First-principles data

## Cs₄Pt₂S₂TeSe (#8), at p = 8 GPa
DFT (PBEsol) results
volume: 26 Å³/atom